Computed values

At the r2SCAN+D4 level, cubic Laves phase Cr2Nb shows a magnetization M of 0.00 Bohr magnetons per atom.